Calculated properties

We ran r²SCAN on the (100) orthorhombic Ga4ZnON4 surface (space group Imm2, No. 44) and found that its surface energy per unit area is 1.70 J/m^2.